Simulation summary

Cd3ZnS3Te (P3m1), -1.5% biaxial strain in the (0001) plane
functional: Stillinger-Weber (force field)
frequency of the lowest Γ-point optical mode (negative values denote imaginary frequencies): 47.24 cm⁻¹

RaCaCl4 (#13)
functional: r2SCAN+rVV10 shifted to the HSE06 gap
E_onset (direct absorption, α = 1/μm): 6.66 eV
computed onset energy in excess of the band gap Eg: 0.10 eV
E_onset (direct absorption, α = 10/μm): 7.35 eV
optical absorption coefficient for vertical transitions at a wavelength of 589 nm: 0.00 per μm
ideal PCE at 0.5 μm absorber thickness (direct transitions only): 0.0 %

AcCd2BiO6 (#146), biaxially strained by -3.6% in the (0001) plane
functional: HSE06
computed lowest direct bandgap: 2.461 eV
hole effective mass (harmonic mean over directions): 3.213 m_0
strain-induced change in total energy: 29.94 meV per atom
average in-plane stress (tensile positive): -8.535 GPa

Sc2GeSe (R-3m)
functional: r2SCAN
Sc 3d orbital occupancy per atom: 1.8
occupied Sc 3d band center relative to the Fermi level: -2.31 eV
Ge 4s orbital occupancy per atom: 1.5
occupied Ge 4s band center relative to the Fermi level: -8.18 eV
Ge 4p orbital occupancy per atom: 3.4
occupied Ge 4p band center relative to the Fermi level: -1.69 eV

RhAgIn2 (#123)
functional: r2SCAN
imaginary dielectric function ε2 (interband only) at 3 eV: 10
imaginary dielectric function ε2 (interband only) at 5 eV: 8.2

Ca2Pt3O8 (C2/m), at 300 K
functional: r2SCAN
phonon frequency at 50% of cumulative κ_lat (grain size 100 nm): 90 cm⁻¹
phonon frequency at 90% of cumulative κ_lat (grain size 100 nm): 203 cm⁻¹

V4ZnC2P (#187)
functional: r2SCAN
B0: 190 GPa

Nb12IrIn3 (#47)
functional: r2SCAN
average Bader volume of Nb: 17.2 Å^3
average Bader volume of Ir: 23.7 Å^3
average Bader volume of In: 20.7 Å^3

FePt6Au (#123)
functional: LDA
formation energy per atom: -0.06 eV/atom

Ga0.25Al0.75N/In0.0625Al0.375Ga0.5625N heterojunction on a (0001) AlN substrate
functional: HSE06+SOC
remark: this method failed a lab check: barrier for holes
ΔEv (Ga0.25Al0.75N relative to In0.0625Al0.375Ga0.5625N): -0.561 eV

Zn3SnSeTe3 (#123)
functional: PET-OMAD-S (machine-learned potential)
remark: without LO-TO splitting
top zone-centre optical mode: 180 cm⁻¹

Be2HgZnTe4 (#156)
functional: PBEsol
frequency of the lowest Γ-point optical mode (negative values denote imaginary frequencies): 21.72 cm⁻¹